Compound  Symmetry  Functional  Remark  Result
BiTeF  P63mc  r2SCAN+D3(BJ)  -  unit cell volume (Z = 2) 162.0 Å³; volume per atom 27.00 Å³
ZnSiO<sub>3</sub>  #62  DFT (PBE)  -  volume of the conventional unit cell (20 atoms) 172.1 Å³
RbKSn<sub>2</sub>Sb<sub>2</sub>  #99  MACE-MPA-0 (machine-learned potential)  -  volume of the conventional unit cell 232.0 Å³; number of formula units Z 1
Ti<sub>4</sub>IrSb<sub>2</sub>  #140  r2SCAN meta-GGA  -  cell volume V 549.4 Å³; number of atoms in the cell 28
Co9InSn2  P-3m1  HSE06 hybrid DFT  doubtful  volume of the unit cell 172.1 Å³; number of atoms in the cell 12; volume per atom 14.34 Å³
BaCuO<sub>2</sub>Br  #63  r2SCANh  -  cell volume V (Z = 4) 435.8 Å³
TlMn<sub>2</sub>SnO<sub>6</sub>  #1  r2SCAN+U  -  unit cell volume (10 atoms) 121.1 Å³; volume per atom 12.11 Å³
Li4CrS2Br3  P-3m1  r2SCAN meta-GGA  -  cell volume 181.2 Å³; number of atoms in the cell 10
CuScSe<sub>2</sub>  #10  r2SCAN meta-GGA  -  conventional cell volume (8 atoms) 166.6 Å³; volume per atom 20.83 Å³
Nb<sub>4</sub>Ni  #69  DFT (PBEsol)  -  unit cell volume 320.7 Å³; number of formula units Z 4
B2 LaAg  -  r2SCAN meta-GGA  -  conventional cell volume (2 atoms) 55.58 Å³; volume per atom 27.79 Å³
Tl<sub>2</sub>O<sub>2</sub>F  #12  r2SCAN+rVV10  -  unit cell volume (Z = 4) 364.0 Å³; volume per atom 18.20 Å³
CaPbTi<sub>2</sub>O<sub>5</sub>S  #38  DFT (PBE)  -  unit cell volume 302.9 Å³; number of formula units Z 2
Mg<sub>2</sub>YFe<sub>2</sub>  #139  optB88-vdW  -  volume of the unit cell 189.0 Å³; number of formula units Z 2; volume per atom 18.90 Å³
Mg2Ru2O7  Fd-3m  DFT (PBEsol)  -  conventional cell volume (88 atoms) 962.1 Å³; volume per atom 10.93 Å³
IrCu<sub>2</sub>Ga  #123  DFT-LDA  -  unit-cell volume (4 atoms) 49.72 Å³; volume per atom 12.43 Å³
AgRuF<sub>6</sub>  #132  r2SCAN+rVV10  -  cell volume V 214.7 Å³; number of atoms in the cell 16
InGa<sub>4</sub>ScN<sub>6</sub>  #25  MACE-MPA-0 (machine-learned potential)  -  conventional cell volume 153.0 Å³; number of formula units Z 1; volume per atom 12.75 Å³
GaV4S8  F-43m  DFT (PBE)  -  unit cell volume 920.4 Å³; number of atoms in the cell 52
AgAl<sub>3</sub>As<sub>2</sub>Se<sub>2</sub>  #115  N12-SX  -  unit cell volume (Z = 1) 190.0 Å³
In3P2As  P3m1  GFN1-xTB (tight binding)  -  cell volume (Z = 1) 162.2 Å³
Ru<sub>2</sub>HfGe  #225  r2SCAN meta-GGA  -  unit-cell volume (16 atoms) 239.5 Å³; volume per atom 14.97 Å³
TaTiRu2  P4/mmm  r2SCAN+rVV10  -  volume of the conventional unit cell (4 atoms) 59.93 Å³
PtCoSi<sub>2</sub>  #26  DFT (PBE)  -  unit cell volume (8 atoms) 107.7 Å³; volume per atom 13.46 Å³
YRu<sub>2</sub>Si<sub>2</sub>  #139  DFT (PBE)  -  volume of the conventional unit cell (10 atoms) 167.6 Å³; volume per atom 16.76 Å³
TiSiOF<sub>6</sub>  #14  r2SCAN+rVV10  -  volume of the conventional unit cell 456.8 Å³; number of formula units Z 4; volume per atom 12.69 Å³
NiNb  Pm-3m  MACE-MPA-0 (machine-learned potential)  -  conventional cell volume 29.55 Å³; number of formula units Z 1; volume per atom 14.77 Å³
Sc4TiCo5  P4/mmm  r2SCAN meta-GGA  -  volume of the conventional unit cell 150.0 Å³; number of atoms in the cell 10
BaMoO<sub>3</sub>  #123  r2SCAN+U  -  volume of the unit cell 67.80 Å³; number of formula units Z 1
beta-C<sub>2</sub>H<sub>2</sub>O<sub>4</sub>  -  r2SCAN+rVV10  -  unit-cell volume (Z = 2) 143.0 Å³
Ce<sub>2</sub>O<sub>3</sub>  #164  vdW-DF3-opt2  -  unit cell volume 75.55 Å³; number of atoms in the cell 5
B<sub>4</sub>O<sub>5</sub>N<sub>3</sub>H<sub>7</sub>  #4  HSE06+D3  -  volume of the unit cell (Z = 2) 326.4 Å³